First-principles data

Task: estimate the GGA-PBE result for Mo₂S₃ (molybdenum sesquisulfide) (P2₁/m).
Answer: conventional cell volume 166.8 Å³ and number of atoms in the cell 10

Q: What does GGA-PBEsol give for CoPtSi₄ (P4/mmm)?
A: The conventional cell volume (6 atoms) is 84.42 Å³.